Calculated properties

1. RbHfF₅ [Cmce], Nb_Hf: r2SCAN with HSE06 band edges unpaired electrons (charge +1) 0.00, unpaired electrons (charge 0) 1, unpaired electrons (charge -1) 2
2. Li₃Zn₂SbO₆ [C2/m], Mg_Li, 4g site at (0, 0.33, 0): r2SCAN with HSE06 band edges (remark: further charges may be stable) unpaired electrons (charge +1) 0.00, unpaired electrons (charge 0) 1
3. LiCa₇Ge₃H₃ [Pnma], V_H, Wyckoff 4c, x = 0.25, y = 0.25, z = 0.04: r2SCAN with HSE06 band edges unpaired electrons (charge +1) 0.00, unpaired electrons (charge 0) 1, unpaired electrons (charge -1) 0.00
4. Sr3Ge2B6O16 [P-1], B on Ge's site: r2SCAN with HSE06 band edges (remark: further charges may be stable) unpaired electrons (charge 0) 1, unpaired electrons (charge -1) 0.00
5. GaNbO₄ (gallium niobate) [C2/m], Ga_Nb: r2SCAN with HSE06 band edges unpaired electrons (charge +1) 1, unpaired electrons (charge 0) 0.00, unpaired electrons (charge -1) 1, unpaired electrons (charge -2) 0.00
6. PdSeO₃ (palladium selenite) [P2₁/m], V_Pd: r2SCAN+rVV10 with HSE06 band edges (remark: further charges may be stable) unpaired electrons (charge -1) 1, unpaired electrons (charge -2) 0.00
7. InSiSe₃ [C2/m], V_Se, lattice site 4i, frac. coords [0.31, 0, 0.39]: r2SCAN+rVV10 with HSE06 band edges (remark: further charges may be stable; From another starting structure this defect rearranged the whole cell, so a lower form exists, its energies are upper limits, and its levels may be wrong) unpaired electrons (charge +2) 0.00, unpaired electrons (charge +1) 1, unpaired electrons (charge 0) 0.00
8. ScInO₃ [R-3], F_O: r2SCAN with HSE06 band edges unpaired electrons (charge +1) 0.00, unpaired electrons (charge 0) 1, unpaired electrons (charge -1) 0.00
9. PbFCl-type neodymium oxychloride, V_O: r2SCAN with HSE06 band edges (remark: further charges may be stable) unpaired electrons (charge +2) 0.00, unpaired electrons (charge +1) 1, unpaired electrons (charge 0) 0.00
10. NaLi₃SiO₄ [I4₁/a], Oᵢ: r2SCAN with HSE06 band edges unpaired electrons (charge +1) 1, unpaired electrons (charge 0) 0.00, unpaired electrons (charge -1) 1, unpaired electrons (charge -2) 0.00
11. Sr3Sc2O6 [I4/mmm], Sr vacancy, site 4e at 0 0 0.18: r2SCAN with HSE06 band edges (remark: further charges may be stable) unpaired electrons (charge -1) 1, unpaired electrons (charge -2) 0.00
12. Mg2CdSe3 [Cc], Se on Cd's site: r2SCAN+rVV10 with HSE06 band edges unpaired electrons (charge +2) 0.00, unpaired electrons (charge +1) 1, unpaired electrons (charge 0) 0.00, unpaired electrons (charge -1) 1, unpaired electrons (charge -2) 0.00
13. Au2O(SeO3)2 [Pba2], interstitial Li: r2SCAN+rVV10 with HSE06 band edges (remark: further charges may be stable) unpaired electrons (charge +1) 0.00, unpaired electrons (charge 0) 1
14. ordered BeTe₀.₆Se₀.₄ [I-4m2], V_Se: r2SCAN with HSE06 band edges unpaired electrons (charge +2) 0.00, unpaired electrons (charge +1) 1, unpaired electrons (charge 0) 0.00
15. Ba₃Y₂O₆ [I4/mmm], Mg_Y: r2SCAN with HSE06 band edges unpaired electrons (charge +1) 0.00, unpaired electrons (charge 0) 1, unpaired electrons (charge -1) 0.00
16. CsLiSO₄ (lithium cesium sulfate) [Pnma], Mg_Li: r2SCAN with HSE06 band edges (remark: The perfect crystal gains by a distortion that a defect or a carrier set off in another calculation, so it is probably unstable at 0 K, and these numbers are for the undistorted form) unpaired electrons (charge +1) 0.00, unpaired electrons (charge 0) 1, unpaired electrons (charge -1) 0.00
17. anti-Ruddlesden-Popper Ca₄Sb₂O, O_Sb: r2SCAN+rVV10 with HSE06 band edges unpaired electrons (charge +1) 0.00, unpaired electrons (charge 0) 1, unpaired electrons (charge -1) 0.00
18. hexagonal zinc telluride [P6₃mc], Te_Zn: r2SCAN+rVV10 with HSE06 band edges unpaired electrons (charge +2) 0.00, unpaired electrons (charge +1) 1, unpaired electrons (charge 0) 0.00, unpaired electrons (charge -1) 1, unpaired electrons (charge -2) 0.00
19. chalcopyrite GaAs₀.₅P₀.₅ [I-42d], Cr_Ga: r2SCAN with HSE06 band edges unpaired electrons (charge +1) 2, unpaired electrons (charge 0) 3, unpaired electrons (charge -1) 4, unpaired electrons (charge -2) 5
20. TbPO4 [I41/amd], interstitial O: r2SCAN with HSE06 band edges unpaired electrons (charge +1) 1, unpaired electrons (charge 0) 0.00, unpaired electrons (charge -1) 1, unpaired electrons (charge -2) 0.00
21. Sr₂CrN₃ [P-1], Si_N, lattice site 2i, frac. coords [0.31, 0.92, 0.49]: r2SCAN with HSE06 band edges unpaired electrons (charge +1) 0.00, unpaired electrons (charge 0) 1, unpaired electrons (charge -1) 0.00
22. Mg₂P₂Se₆ [R-3], As_Se: r2SCAN+rVV10 with HSE06 band edges unpaired electrons (charge +1) 2, unpaired electrons (charge 0) 1, unpaired electrons (charge -1) 0.00
23. half-Heusler HfCoSb, V_Sb: r2SCAN with HSE06 band edges unpaired electrons (charge +1) 0.00, unpaired electrons (charge 0) 1, unpaired electrons (charge -2) 3
24. kyanite (Al₂SiO₅), Mg_Al, lattice site 2i, frac. coords [0.45, 0.7, 0.7]: r2SCAN with HSE06 band edges (remark: further charges may be stable) unpaired electrons (charge 0) 1, unpaired electrons (charge -1) 0.00